DFT results

Tb4Hf3O12 [P-1, No. 2] by HSE06 (remark: 4f levels left out) -> calculated minimum vertical gap between the valence and conduction bands 6.03 eV
SiAs4Se8 [F-43m] by HSE06 -> calculated minimum vertical gap between the valence and conduction bands 1.75 eV
(SF3)(BF4) (trifluorosulfonium tetrafluoroborate) [R3, No. 146] by HSE06 -> calculated minimum vertical gap between the valence and conduction bands 7.92 eV
PrNdNb2O8 [I-4] by HSE06 (remark: 4f levels left out) -> calculated minimum vertical gap between the valence and conduction bands 5.73 eV
Ag4ZrS4 [I-42m, No. 121] by HSE06 -> calculated minimum vertical gap between the valence and conduction bands 2.86 eV, calculated E_g (with SOC) 2.24 eV
Pb2Ta2O7 (lead pyrotantalate) [Cmc21, No. 36] by HSE06 -> calculated minimum vertical gap between the valence and conduction bands 4.20 eV, calculated E_g (with SOC) 3.87 eV
KMgP [P4/nmm, No. 129] by HSE06 -> calculated minimum vertical gap between the valence and conduction bands 2.63 eV
Tl2Ge2O7 [Fd-3m] by r2SCAN+rVV10 -> calculated minimum vertical gap between the valence and conduction bands 0.50 eV
Rb3CeY3Se8 [R-3m] by HSE06 -> calculated minimum vertical gap between the valence and conduction bands 2.05 eV, calculated E_g (with SOC) 1.78 eV, calculated E_g^dir (with SOC) 1.86 eV
C4H10N4Na2O7 [P-1, No. 2] by r2SCAN+rVV10 -> calculated minimum vertical gap between the valence and conduction bands 3.27 eV
PdPtSe2 [P-4m2, No. 115] by HSE06 -> calculated minimum vertical gap between the valence and conduction bands 0.75 eV, calculated E_g (with SOC) 0.43 eV, calculated E_g^dir (with SOC) 0.60 eV
Ba2Ta3WO12 [R-3m, No. 166] by HSE06 -> calculated minimum vertical gap between the valence and conduction bands 1.77 eV
TlMnAsI6 [P312] by HSE06 -> calculated minimum vertical gap between the valence and conduction bands 2.42 eV, calculated E_g (with SOC) 2.13 eV
RbCd2PuCl8 [P-1, No. 2] by HSE06 -> calculated minimum vertical gap between the valence and conduction bands 3.64 eV
Ba2AgPuO6 [C2/m, No. 12] by r2SCAN -> calculated minimum vertical gap between the valence and conduction bands 1.33 eV, calculated E_g (with SOC) 0.90 eV
Cu2FeF6 [P21/c, No. 14] by HSE06 -> calculated minimum vertical gap between the valence and conduction bands 1.48 eV